DFT results

PBEsol predicts that orthorhombic Fe$_{2}$Co$_{4}$Si$_{3}$Ge (Pmm2) (ε_[001] = +1%, uniaxial) has a volume of 11.8 Å³ per atom.